Simulation summary

According to GGA-PBEsol, Hf$_6$OsTe$_2$ (P$\bar{6}$2m) has a density of 13.66 g/cm3, a decomposition energy ΔE$_d$ (compound minus competing phases) of 17 meV/atom and a density of states at the Fermi energy of 0.55 per eV per atom.
At the r²SCAN+rVV10 level, CsBaHgBr$_5$ (C2/c) shows an absolute value of the nuclear quadrupole coupling constant of barium of 63.1 MHz and a highest nuclear quadrupole resonance frequency of barium of 31.8 MHz.